First-principles data

crystal; space group; system; method; result; experiment
C14 MoBe2; P63/mmc; -; r2SCAN; "convex hull distance ΔE_hull 0.0 meV per atom; E_coh 4.74 eV atom⁻¹; N(EF) 0.31 per eV per atom; γ_bare 2.22 mJ/(mol K²); ρ 6.09 g/cm3"; density = 6.058 g/cm³ (X-ray density)
LaNiGe; P4/nmm; -; PBEsol+DMFT; coefficient of the T-linear term in the electronic heat capacity 7.425 mJ/(mol K²); -
Ni3PtSe8; R-3m; -; r²SCAN+rVV10; "convex hull distance ΔE_hull 37 meV per atom; E_coh 3.87 eV atom⁻¹; N(EF) 0.29 per eV per atom; γ_bare 8.2 mJ/(mol K²); ρ 6.90 g/cm3; ΔEf with SOC -0.332 eV atom⁻¹"; -
murdochite-type Ni6MnO8; Fm-3m; -; r²SCAN+U; "heat capacity Cv at 50 K 22 J/(mol K); heat capacity Cv at 100 K 99 J/(mol K); heat capacity Cv at 200 K 226 J/(mol K); heat capacity Cv at 298 K 290 J/(mol K); heat capacity Cv at 600 K 350 J/(mol K); heat capacity Cv at 1000 K 364 J/(mol K)"; -
tetragonal CoGa2Ni9; #123; -; r2SCAN; "convex hull distance ΔE_hull 5 meV per atom; E_coh 4.54 eV atom⁻¹; N(EF) 0.61 per eV per atom; γ_bare 17.2 mJ/(mol K²); ρ 9.20 g/cm3"; -
rhombohedral PtRh4; #166; on the lattice of Rh4Ni; PBEsol+DMFT; coefficient of the T-linear term in the electronic heat capacity 16.180 mJ/(mol K²); -
hexagonal AuCaP; #194; -; PET-OMAD-S (machine-learned potential); standard entropy at 298.15 K 110.13 J/(mol K); -
monoclinic Ni2Sr5Zn5; #12; -; r2SCAN; "convex hull distance ΔE_hull 67 meV per atom; E_coh 2.27 eV atom⁻¹; N(EF) 0.69 per eV per atom; γ_bare 19.4 mJ/(mol K²); ρ 4.57 g/cm3"; -